Simulation summary

tetragonal Th5Si4 (P41212); r2SCAN; total magnetic moment 0.00 μB per formula unit
rhombohedral LiCa3AsO6 (R-3c); r2SCAN; magnetic moment 0.00 μB/formula unit
monoclinic K2CaNpTe4 (P2/m); r2SCAN+rVV10; magnetic moment 0.00 μB/formula unit
cubic Hf3VN4 (Pm-3m); r2SCAN (remark: not the ground state); magnetic moment per formula unit 2.56 μB
monoclinic SmPO4 (P21/c); r2SCAN (remark: 4f moments left out); magnetic moment per formula unit 0.00 μB
orthorhombic RbZnIn2P3 (Ama2); r2SCAN; total magnetic moment per formula unit 0.00 μB
tetragonal KF3 (P4/mbm); r2SCAN+rVV10; magnetic moment 0.00 μB/formula unit
FeSi2 (Cmce); r2SCAN; total spin moment 0.00 μB/formula unit
cubic Pb2TiMnO6 (Fm-3m); PBE (remark: not the ground state); net magnetic moment 3.0 μB/formula unit
Ta3Re2 (I4/mmm); r2SCAN; total spin moment per formula unit 0.00 μB
Y4P3Se (I4/mmm); r2SCAN; total magnetic moment 0.00 μB/formula unit
RbK2PtO2 (Pnnm); r2SCAN; magnetic moment per formula unit 1.00 μB